At the r2SCAN meta-GGA level, Cu2SrSeS (Cmcm, No. 63) shows a real relative permittivity (n² − k²) at 633 nm of 8.3 and an Im(ε) at 633 nm of 9.6.
According to r2SCAN meta-GGA, MoMn2 (Fd-3m) has a real relative permittivity (n² − k²) at 633 nm of 5.8 and an Im(ε) at 633 nm of 32.
According to r2SCAN meta-GGA, Ag6AuZn2 (C2/m) has a real relative permittivity (n² − k²) at 633 nm of -19 and an Im(ε) at 633 nm of 5.6.
At the r2SCAN meta-GGA level, Zr3Si (I4/mmm, No. 139) shows a real relative permittivity (n² − k²) at 633 nm of -2.2 and an Im(ε) at 633 nm of 22.
According to r2SCAN meta-GGA, SnPdCa (P-62m, No. 189) has a real relative permittivity (n² − k²) at 633 nm of -4.0 and an Im(ε) at 633 nm of 15.
At the r2SCAN meta-GGA level, Zr2Ni2Zn (P4/mbm) shows a real relative permittivity (n² − k²) at 633 nm of 0.12 and an Im(ε) at 633 nm of 20.
According to r2SCAN meta-GGA, InAgSc (P-6m2, No. 187) has a real relative permittivity (n² − k²) at 633 nm of -6.6 and an Im(ε) at 633 nm of 16.
At the r2SCAN meta-GGA level, Cu4Li3F12 (Im-3, No. 204) shows a real relative permittivity (n² − k²) at 633 nm of 1.4 and an Im(ε) at 633 nm of 0.21.
According to r2SCAN meta-GGA, Ru6HfCaB4 (Pmmm, No. 47) has a real relative permittivity (n² − k²) at 633 nm of -0.64 and an Im(ε) at 633 nm of 13.
At the r2SCAN meta-GGA level, Rh9MoTi2 (P4/mmm, No. 123) shows a real relative permittivity (n² − k²) at 633 nm of -0.14 and an Im(ε) at 633 nm of 51.